First-principles data

r²SCAN run on Ca2NiAsN (space group P4/mmm) finished: free-carrier plasma energy without interband screening = 4.62 eV, minimum Drude plasma frequency over polarization directions = 1.76 eV, lowest-energy plasmon = 9.32 eV, percentage of solar radiation absorbed by an opaque slab = 53 %, spectral width of the indefinite-permittivity range = 1.64 eV
r²SCAN run on Y2PtS (space group R-3m) finished: free-carrier plasma energy without interband screening = 3.84 eV, minimum Drude plasma frequency over polarization directions = 3.70 eV, lowest-energy plasmon = 12.54 eV, plasmonic quality factor −ε1/ε2 at 633 nm = 0.03, percentage of solar radiation absorbed by an opaque slab = 55 %, visible light transmittance of a 10 nm film = 58 %